Calculated properties

With r²SCAN, we obtain for hexagonal ScNi₆Si₄ in P6̄m2 a theoretical band gap of 0.00 eV.
With HSE03, we obtain for hexagonal RuNi₂Cu in P6̄m2 (+1% biaxial strain in (112̄0), no Poisson relaxation) a theoretical band gap of 0.00 eV.
Calculations on a (101̄0) surface slab of IrPt₂ (~12 Å thick ({211} of the parent cubic lattice), outermost Pt replaced by Ni) with GGA-PBEsol yield a theoretical band gap of 0.00 eV.
With B3LYP, we obtain for rhombohedral La₁₆LuBi₁₅O₄₈ in R3 a theoretical band gap of 4.78 eV.
With HSE, we obtain for Cu3NbTe4 in I-42m a theoretical band gap of 0.48 eV.
Calculations on triclinic MgMnV₄O₁₂ in P1 with HSE yield a theoretical band gap of 2.31 eV.
With HSE, we obtain for VFeP in P21/m a theoretical band gap of 0.00 eV.
Calculations on monoclinic LiCu₂TaSeS₃ in Cm with evGW@r2SCAN yield a theoretical band gap of 3.33 eV.
With HSE, we obtain for monoclinic KNaTlF₅ in C2/c a theoretical band gap of 5.16 eV.
Calculations on orthorhombic W₂MnCr₃ in Amm2 with GGA-PBEsol yield a theoretical band gap of 0.00 eV.
With HSE, we obtain for Ba3SrCl8 in I4/mmm a theoretical band gap of 6.61 eV.
Calculations on monoclinic Cs₂Te₂S in Cc with DD-r2SCANH with spin-orbit coupling yield a theoretical band gap of 1.79 eV.
With r²SCAN, we obtain for tetragonal magnesium boron nitride (Mg₃BN₃) in P4/mmm ((001)-plane biaxial strain: -1%) a theoretical band gap of 0.73 eV.
With r²SCAN, we obtain for Au4InSb3 in Cmmm a theoretical band gap of 0.00 eV.
Calculations on monoclinic cesium carbonate (Cs₂CO₃) in P2₁/c with HSE yield a theoretical band gap of 5.08 eV.
With HSE, we obtain for rhombohedral BiSbTe₃ in R3m a theoretical band gap of 0.64 eV.